| Formula | Symmetry | Theory | Result |
|---|---|---|---|
| Ba2Ge2AsP3 | C2 | DFT-PBEsol | volume of the conventional unit cell 414.1 Å³; number of formula units Z 2 |
| tetragonal LaNiPO | P4/nmm, #129 | DFT (r2SCAN) | volume of the conventional unit cell (Z = 2) 132.6 Å³ |
| A15 trimolybdenum silicide | Pm-3n, #223 | DFT-PBEsol | volume of the conventional unit cell 115.0 Å³; number of atoms in the cell 8; volume per atom 14.37 Å³ |
| tetragonal DyNiPtO4 | P4/mmm, #123 | r²SCAN+U | volume of the conventional unit cell (Z = 2) 178.1 Å³; volume per atom 12.72 Å³ |
| stannite Cu2HgSiTe4 | I-42m | DFT-PBEsol | volume of the conventional unit cell 436.8 Å³; number of formula units Z 2 |
| tetragonal Sr3HfZr2O9 | P4/mmm, #123 | PET-OMat-S (machine-learned potential) | volume of the conventional unit cell 216.2 Å³; number of formula units Z 1 |
| monoclinic K2Te2O5 (potassium pyrotellurite) | P21/c, #14 | DFT (r2SCAN) | volume of the conventional unit cell 647.3 Å³; number of formula units Z 4 |
| hexagonal GeTe (germanium(II) telluride) | P63mc, #186 | r²SCAN+rVV10 | volume of the conventional unit cell 117.0 Å³; number of atoms in the cell 4 |
| B1 gadolinium(III) nitride | - | DFT-PBE | volume of the conventional unit cell (Z = 4) 123.8 Å³; volume per atom 15.48 Å³ |
| monoclinic CaPAs | P21/m, #11 | DFT-PBEsol | volume of the conventional unit cell 125.5 Å³; number of formula units Z 2; volume per atom 20.91 Å³ |
| CsNa2TaSe3O | Cm | hybrid DFT (HSE06) | volume of the conventional unit cell 477.8 Å³; number of atoms in the cell 16 |
| orthorhombic Cd4Se3Te | Pmmm, #47 | PET-MAD-S 1.6 (machine-learned potential) | volume of the conventional unit cell 194.4 Å³; number of formula units Z 1 |
| cubic ordered Mg0.5Zn0.5Sc2O4 | F-43m, #216 | rigid-ion Morse (force field) | volume of the conventional unit cell (56 atoms) 667.8 Å³ |
| rhombohedral MgLa2SiO6 | R-3, #148 | DFT-PBEsol | volume of the conventional unit cell (hexagonal axes) 328.2 Å³; number of formula units Z 3; volume per atom 10.94 Å³ |
| orthorhombic Ir2RuFe6Ni3 | Cmmm, #65 | SevenNet-l3i5 (machine-learned potential) | volume of the conventional unit cell 296.1 Å³; number of atoms in the cell 24 |
| monoclinic Ni4Hg3Sn3 | P2/m, #10 | DFT (LDA) | volume of the conventional unit cell (10 atoms) 169.4 Å³ |
| alpha-cristobalite GeO2 | P41212 | DFT (LDA) | volume of the conventional unit cell 155.0 Å³; number of formula units Z 4; volume per atom 12.92 Å³ |
| monoclinic Rb4HCl2Br | P2/m, #10 | DFT (r2SCAN) | volume of the conventional unit cell (Z = 1) 289.0 Å³ |
| tetragonal NaLiCuPS4 | I-4, #82 | r²SCAN+D3(BJ) | volume of the conventional unit cell (16 atoms) 304.7 Å³ |
| tetragonal BiNbSe4 | P-4m2, #115 | DFT-PBEsol | volume of the conventional unit cell (6 atoms) 147.9 Å³ |
| hexagonal LaZn5 | P6/mmm, #191 | MACE-MPA-0 (machine-learned potential) | volume of the conventional unit cell 109.9 Å³; number of formula units Z 1 |
| BeCd4Se5 | R3m | r²SCAN+D4 | volume of the conventional unit cell (hexagonal axes, 30 atoms) 785.4 Å³ |
| monoclinic Li4Ag2In | C2/m, #12 | r²SCAN+rVV10 | volume of the conventional unit cell 459.2 Å³; number of formula units Z 4 |
| rhombohedral ordered CuCl0.5Br0.5 | R-3m, #166 | DFT-PBEsol | volume of the conventional unit cell (hexagonal axes, 12 atoms) 206.0 Å³ |